Formula  Space group  experimental value  Theory  Remark  Result
half-Heusler TiPdGe  -  -  DFT-PBEsol  -  c44 77.44 GPa; Poisson's ratio from the Hill-averaged bulk and shear moduli 0.336; longitudinal sound velocity v_l (polycrystalline) 5.494 km s⁻¹; shear sound speed (polycrystalline) 2.728 km s⁻¹; elastic-constant Debye temperature T_D 354.6 K
tetragonal MoFePt₂  No. 123  -  PET-OMat-S (machine-learned potential)  -  c44 124.9 GPa; ω_max(Γ) of the simulation cell 245.2 1/cm; Poisson's ratio from the Hill-averaged bulk and shear moduli 0.281; longitudinal sound velocity v_l (polycrystalline) 4.839 km s⁻¹; shear sound speed (polycrystalline) 2.671 km s⁻¹; elastic-constant Debye temperature T_D 361.7 K
tetragonal InAlPBi  No. 115  -  PET-OMAD-S (machine-learned potential)  -  c44 27.07 GPa; Poisson's ratio from the Hill-averaged bulk and shear moduli 0.326; longitudinal sound velocity v_l (polycrystalline) 3.744 km s⁻¹; shear sound speed (polycrystalline) 1.902 km s⁻¹; elastic-constant Debye temperature T_D 208.5 K
tetragonal TaSiBi  No. 129  -  DFT-PBEsol  -  c44 98.34 GPa; Poisson's ratio from the Hill-averaged bulk and shear moduli 0.236; longitudinal sound velocity v_l (polycrystalline) 4.438 km s⁻¹; shear sound speed (polycrystalline) 2.609 km s⁻¹; elastic-constant Debye temperature T_D 321.7 K
tetragonal Ti₂WAl  No. 123  -  PET-OMAD-S (machine-learned potential)  -  c44 67.11 GPa; Poisson's ratio from the Hill-averaged bulk and shear moduli 0.313; longitudinal sound velocity v_l (polycrystalline) 5.184 km s⁻¹; shear sound speed (polycrystalline) 2.704 km s⁻¹; elastic-constant Debye temperature T_D 359.1 K
rhombohedral BaMgF₂  No. 166  -  PET-MAD-S 1.6 (machine-learned potential)  -  c44 26.34 GPa; Poisson's ratio from the Hill-averaged bulk and shear moduli 0.342; longitudinal sound velocity v_l (polycrystalline) 4.544 km s⁻¹; shear sound speed (polycrystalline) 2.227 km s⁻¹; elastic-constant Debye temperature T_D 259.2 K
tetragonal FeCo₂NiN  No. 123  -  SevenNet-0 (machine-learned potential)  -  c44 48.94 GPa; Poisson's ratio from the Hill-averaged bulk and shear moduli 0.361; longitudinal sound velocity v_l (polycrystalline) 6.362 km s⁻¹; shear sound speed (polycrystalline) 2.968 km s⁻¹; elastic-constant Debye temperature T_D 456.5 K
trigonal In₄GaYN₆  No. 143  -  GFN1-xTB (tight binding)  -  c44 10.34 GPa; Poisson's ratio from the Hill-averaged bulk and shear moduli 0.352; longitudinal sound velocity v_l (polycrystalline) 3.324 km s⁻¹; shear sound speed (polycrystalline) 1.588 km s⁻¹; elastic-constant Debye temperature T_D 224.6 K
rhombohedral CaYS₂  No. 166  -  PET-OMat-S (machine-learned potential)  -  c44 60.33 GPa; Poisson's ratio from the Hill-averaged bulk and shear moduli 0.237; longitudinal sound velocity v_l (polycrystalline) 6.017 km s⁻¹; shear sound speed (polycrystalline) 3.535 km s⁻¹; elastic-constant Debye temperature T_D 416.4 K
cubic MgRhCuSn  No. 216  -  BEEF-vdW  -  c44 64.45 GPa; Poisson's ratio from the Hill-averaged bulk and shear moduli 0.367
TlAu2Sb  R-3m  -  PET-OMAD-S (machine-learned potential)  -  c44 19.62 GPa; Poisson's ratio from the Hill-averaged bulk and shear moduli 0.434; longitudinal sound velocity v_l (polycrystalline) 2.369 km s⁻¹; shear sound speed (polycrystalline) 0.810 km s⁻¹; elastic-constant Debye temperature T_D 96.00 K
tetragonal Nb₂Fe  No. 140  -  PET-OMat-S (machine-learned potential)  -  c44 53.54 GPa; Poisson's ratio from the Hill-averaged bulk and shear moduli 0.399; longitudinal sound velocity v_l (polycrystalline) 5.232 km s⁻¹; shear sound speed (polycrystalline) 2.149 km s⁻¹; elastic-constant Debye temperature T_D 287.8 K
GaAl2PAs2  I-4m2  -  GFN1-xTB (tight binding)  -  c44 41.94 GPa; Poisson's ratio from the Hill-averaged bulk and shear moduli 0.286; empirical-model Hv 4.886 GPa; longitudinal sound velocity v_l (polycrystalline) 5.331 km s⁻¹; shear sound speed (polycrystalline) 2.918 km s⁻¹; elastic-constant Debye temperature T_D 344.8 K
trigonal InGaPBi  No. 156  -  DFT-PBEsol  -  c44 19.05 GPa; Poisson's ratio from the Hill-averaged bulk and shear moduli 0.300; longitudinal sound velocity v_l (polycrystalline) 3.668 km s⁻¹; shear sound speed (polycrystalline) 1.961 km s⁻¹; elastic-constant Debye temperature T_D 214.0 K
trigonal Ca₂SrO₃  No. 164  -  rigid-ion Morse (force field)  -  c44 76.59 GPa; Poisson's ratio from the Hill-averaged bulk and shear moduli 0.269; longitudinal sound velocity v_l (polycrystalline) 6.605 km s⁻¹; shear sound speed (polycrystalline) 3.714 km s⁻¹; elastic-constant Debye temperature T_D 502.9 K
Ti2RhC  R-3m  -  SevenNet-0 (machine-learned potential)  -  c44 58.53 GPa; Poisson's ratio from the Hill-averaged bulk and shear moduli 0.339; longitudinal sound velocity v_l (polycrystalline) 6.276 km s⁻¹; shear sound speed (polycrystalline) 3.100 km s⁻¹; elastic-constant Debye temperature T_D 438.3 K
trigonal Cu₂In₂Sb  No. 164  -  MACE-MPA-0 (machine-learned potential)  -  c44 12.76 GPa; Poisson's ratio from the Hill-averaged bulk and shear moduli 0.416; longitudinal sound velocity v_l (polycrystalline) 3.013 km s⁻¹; shear sound speed (polycrystalline) 1.144 km s⁻¹; elastic-constant Debye temperature T_D 138.7 K
Ga4SbP3  P63mc  -  PET-OMat-S (machine-learned potential)  -  c44 34.63 GPa; Poisson's ratio from the Hill-averaged bulk and shear moduli 0.234; empirical-model Hv 6.217 GPa; longitudinal sound velocity v_l (polycrystalline) 5.151 km s⁻¹; shear sound speed (polycrystalline) 3.036 km s⁻¹; elastic-constant Debye temperature T_D 352.5 K
hexagonal TiZnGa  No. 194  -  PET-MAD-S 1.6 (machine-learned potential)  -  c44 72.49 GPa; Poisson's ratio from the Hill-averaged bulk and shear moduli 0.239; longitudinal sound velocity v_l (polycrystalline) 5.280 km s⁻¹; shear sound speed (polycrystalline) 3.093 km s⁻¹; elastic-constant Debye temperature T_D 412.4 K
tetragonal Ta₂MoC₂Si  No. 107  -  MACE-MPA-0 (machine-learned potential)  -  c44 48.96 GPa; Poisson's ratio from the Hill-averaged bulk and shear moduli 0.343; longitudinal sound velocity v_l (polycrystalline) 5.748 km s⁻¹; shear sound speed (polycrystalline) 2.812 km s⁻¹; elastic-constant Debye temperature T_D 396.4 K
tetragonal SrZrCu₂  No. 123  -  PET-OMat-S (machine-learned potential)  -  c44 19.64 GPa; Poisson's ratio from the Hill-averaged bulk and shear moduli 0.302; longitudinal sound velocity v_l (polycrystalline) 3.909 km s⁻¹; shear sound speed (polycrystalline) 2.083 km s⁻¹; elastic-constant Debye temperature T_D 249.5 K
rhombohedral Ba₃SeO₆  No. 148  -  PBE0  -  c44 40.77 GPa; Poisson's ratio from the Hill-averaged bulk and shear moduli 0.393; longitudinal sound velocity v_l (polycrystalline) 4.728 km s⁻¹; shear sound speed (polycrystalline) 1.986 km s⁻¹; elastic-constant Debye temperature T_D 267.1 K
hexagonal TiAgAl  No. 194  -  MACE-MPA-0 (machine-learned potential)  -  c44 41.96 GPa; Poisson's ratio from the Hill-averaged bulk and shear moduli 0.278; longitudinal sound velocity v_l (polycrystalline) 5.106 km s⁻¹; shear sound speed (polycrystalline) 2.833 km s⁻¹; elastic-constant Debye temperature T_D 368.1 K
tetragonal zirconium germanate (ZrGeO₄)  No. 141  -  rigid-ion Morse (force field)  -  c44 46.76 GPa; Poisson's ratio from the Hill-averaged bulk and shear moduli 0.358; longitudinal sound velocity v_l (polycrystalline) 7.879 km s⁻¹; shear sound speed (polycrystalline) 3.707 km s⁻¹; elastic-constant Debye temperature T_D 545.4 K
tetragonal CsZn₄P₂As  No. 123  -  MACE-MPA-0+D3(BJ) (machine-learned potential)  -  c44 18.53 GPa; Poisson's ratio from the Hill-averaged bulk and shear moduli 0.281; longitudinal sound velocity v_l (polycrystalline) 3.564 km s⁻¹; shear sound speed (polycrystalline) 1.966 km s⁻¹; elastic-constant Debye temperature T_D 234.2 K
tetragonal Ni₃ZnAl₂  No. 123  -  PET-OMat-S (machine-learned potential)  -  c44 111.5 GPa; Poisson's ratio from the Hill-averaged bulk and shear moduli 0.344
tetragonal Sr₂Pd₄As₃Pb  No. 115  -  PET-MAD-S 1.6 (machine-learned potential)  -  c44 28.89 GPa; Poisson's ratio from the Hill-averaged bulk and shear moduli 0.355; longitudinal sound velocity v_l (polycrystalline) 3.855 km s⁻¹; shear sound speed (polycrystalline) 1.827 km s⁻¹; elastic-constant Debye temperature T_D 221.7 K
Zr2CoPtCu2Al2  P-4m2  -  MACE-MPA-0 (machine-learned potential)  doubtful: the cell is unstable against strain in DFT  c44 29.62 GPa; Poisson's ratio from the Hill-averaged bulk and shear moduli 0.415; longitudinal sound velocity v_l (polycrystalline) 4.774 km s⁻¹; shear sound speed (polycrystalline) 1.816 km s⁻¹; elastic-constant Debye temperature T_D 246.8 K
tetragonal Ti₄Ag₃AuCd₈  No. 139  -  MACE-MPA-0 (machine-learned potential)  -  c44 48.06 GPa; Poisson's ratio from the Hill-averaged bulk and shear moduli 0.325; longitudinal sound velocity v_l (polycrystalline) 3.590 km s⁻¹; shear sound speed (polycrystalline) 1.827 km s⁻¹; elastic-constant Debye temperature T_D 227.3 K
trigonal silicon carbide (SiC)  No. 156  SiC (phase not stated): Poisson's ratio 0.17 (ceramic grade SiC-1), longitudinal speed of sound 13.06 km/s, transverse speed of sound 7.2 km/s (ceramic, armour-grade tile, density 3.155 g/cm3, ultrasonic), Debye temperature 1200 K (298 K)  GFN1-xTB (tight binding)  -  c44 103.5 GPa; Poisson's ratio from the Hill-averaged bulk and shear moduli 0.238; longitudinal sound velocity v_l (polycrystalline) 11.31 km s⁻¹; shear sound speed (polycrystalline) 6.626 km s⁻¹; elastic-constant Debye temperature T_D 969.4 K
tetragonal Na₂LiOCl  No. 123  -  PET-MAD-S 1.6 (machine-learned potential)  -  c44 32.01 GPa; Poisson's ratio from the Hill-averaged bulk and shear moduli 0.163; longitudinal sound velocity v_l (polycrystalline) 6.424 km s⁻¹; shear sound speed (polycrystalline) 4.077 km s⁻¹; elastic-constant Debye temperature T_D 535.2 K
tetragonal Hg₂ZnSTe₂  No. 119  -  DFT-PBEsol  -  c44 22.63 GPa; Poisson's ratio from the Hill-averaged bulk and shear moduli 0.349; longitudinal sound velocity v_l (polycrystalline) 3.171 km s⁻¹; shear sound speed (polycrystalline) 1.528 km s⁻¹; elastic-constant Debye temperature T_D 166.1 K